Simulation summary

Compound	Symmetry	Case	Theory	Remark	Result
monoclinic zirconia	-	fluorine-strontium pair (F(O)–Sr(Zr))	PBE0	-	pair binding energy (F(O) (q = +1) + Sr(Zr) (q = -2) ⇌ (F(O)-Sr(Zr)) (q = -1), energy cost of separating the pair) 0.87 eV
Ru2YGeSi	No. 107	-	SevenNet-0 (machine-learned potential)	-	stiffness matrix element C44 33.53 GPa; Voigt-Reuss-Hill Poisson ratio ν_VRH 0.363; polycrystalline longitudinal sound velocity 5.138 km s⁻¹; transverse wave speed c_T in a polycrystalline solid 2.385 km s⁻¹; Θ_D (elastic) 308.3 K
MoTaTi2	No. 123	-	EAM (force field)	-	arithmetic mean of the Voigt and Reuss shear moduli 65.93 GPa; E_VRH 174.0 GPa; stiffness matrix element C11 207.8 GPa; stiffness matrix element C12 136.4 GPa; stiffness matrix element C13 135.8 GPa; stiffness matrix element C33 219.3 GPa
C10H4Br2N4S4	No. 14	-	r2SCAN+D3(BJ)	without LO-TO splitting	ω_max(Γ) 3224 cm⁻¹
ZrSc5P6	No. 12	-	r2SCAN	-	small-sphere absorption in water over the 400–700 nm range 13 μm²/μm³; small-sphere absorption in water over the 700–1350 nm range 6.2 μm²/μm³
GaPdRh2Sc4	No. 166	-	r2SCAN	-	interband contribution to ε_2 at 0.5 eV 81; interband contribution to ε_2 at 0.75 eV 47; interband contribution to ε_2 at 1 eV 22; interband contribution to ε_2 at 1.25 eV 13; interband contribution to ε_2 at 1.5 eV 8.1; interband contribution to ε_2 at 2 eV 6.5
rock-salt MgS	Fm-3m	-	r2SCAN shifted to the HSE06 gap	-	photon energy hν at the 10 per micron onset of direct absorption 5.42 eV; α_direct at λ = 589 nm 0.00 per μm; photovoltaic efficiency limit of a 0.5 μm film from direct optical transitions 0.0 %
PbHgCa2	No. 225	-	r2SCAN	-	Ca–Hg nearest-neighbor distance 3.33 Å; Ca–Pb nearest-neighbor distance 3.33 Å
Ba2In2Ga	C2/m	-	r2SCAN	-	mean Bader atomic volume of barium 32.6 Å^3; mean Bader atomic volume of indium 41.2 Å^3; mean Bader atomic volume of gallium 32.0 Å^3
Pt(111) deposited on Ti3AlC2(0001)	-	-	r2SCAN+rVV10	-	separation work 6.09 J/m2; shortest interatomic distance across the interface 2.48 Å; ΔΦ (Pt relative to Ti3AlC2) 0.994 eV
CrSnO4B	No. 62	-	r2SCAN+U	-	Cr-projected spin moment magnitude from a calculation with spin-orbit coupling 2.39 Bohr magnetons
PbFe3(P2O7)2	P21/c	-	r2SCAN+U	-	incompressibility 97 GPa
Ra3GaN3	P21/c	-	r2SCAN	-	phononic thermal conductivity κ_ph parallel to the crystallographic a axis at room temperature from the BTE at the r2SCAN level 0.84 W m-1 K-1; b-axis lattice thermal conductivity at room temperature from the Boltzmann transport equation with r2SCAN 1.26 W m-1 K-1; lattice thermal conductivity along the c axis at room temperature (BTE, r2SCAN) 1.26 W m-1 K-1; κ-weighted median phonon MFP (r2SCAN, BTE, 300 K) 16.0 nm; lattice contribution to the thermal conductivity at room temperature (directional average, single isotope per element, r2SCAN + BTE) 1.13 W m-1 K-1; 4ph scattering rate Γ_4ph normalised by the total rate for heat-carrying modes at room temperature (BTE with r2SCAN force constants) 6.3 %
InGeS3	C2/m	-	r2SCAN+rVV10	-	Ge–S nearest-neighbor distance 2.22 Å; In–S nearest-neighbor distance 2.63 Å
NaZnPO4 (sodium zinc phosphate)	No. 14	300 K	r2SCAN	-	constant-volume heat capacity 2.13 MJ/(m³ K)
Mg3Y2Si3N8	Pm	neutral Si vacancy (site 2 of 2), 32-atom cell	BEEF-vdW	-	total magnetic moment per cell 4 Bohr magnetons; maximum local spin moment 0.504 Bohr magnetons
Ga3Ni3Ru2FeMn3	No. 44	-	r2SCAN	-	D(E) averaged from about 0.4 eV below to about 0.4 eV above E_F 0.526 states/eV per atom; degree of spin polarisation around E_F 56.04 %; ω_max(Γ) of the simulation cell 278.3 cm⁻¹; maximum local spin moment 3.397 Bohr magnetons; formation energy referenced to the F-43m phases of MnRuNiGa and MnFeNiGa -4.044 meV atom⁻¹
Al2Ga2ScCa	No. 164	-	r2SCAN	-	absolute value of the nuclear quadrupole coupling constant of scandium 2.44 MHz; position of the highest-frequency peak in the scandium NQR spectrum 0.523 MHz; electric field gradient V_zz at Ga 5.14 ×10²¹ V/m²; Ga quadrupolar asymmetry parameter η_Q 0.00; absolute value of the nuclear quadrupole coupling constant of gallium 21.2 MHz; position of the highest-frequency peak in the gallium NQR spectrum 10.6 MHz
Sr2CoZnN	P4/mmm	-	r2SCAN	-	ε′(633 nm) 0.31; imaginary part of the dielectric function at 633 nm 9.5
ZrCu2BaS4	No. 23	-	r2SCAN	-	Kurtz–Perry effective second-harmonic generation coefficient d_KP 14.2 pm/V; maximum SHG coefficient d for parallel pump and harmonic polarizations 19.3 pm/V; Miller's rule coefficient Δ 0.099 pm/V
CsRuN6H18Cl4O8	No. 148	-	r2SCAN+rVV10	-	magnetic polarization J 0.028 T
amorphous Zr64Al17Hf14La5 oxynitride with 38% N	-	-	r2SCAN+rVV10	a learned potential made the glass	minimum thermal conductivity at room temperature (Cahill-Pohl model) 1.0 W m-1 K-1; Cahill–Pohl κ_min in the high-temperature limit 1.2 W m-1 K-1; longitudinal wave velocity 5.72 km s⁻¹; shear wave speed 3.05 km s⁻¹
BaSrZnTeO6	Cm	-	HSE06	-	computed band gap 3.06 eV
Pt3NiCo2Cr2	No. 69	-	PBEsol+DMFT	-	maximum PM-phase persistent d-shell moment 2.670 Bohr magnetons; largest instantaneous d-shell magnetic moment 3.192 Bohr magnetons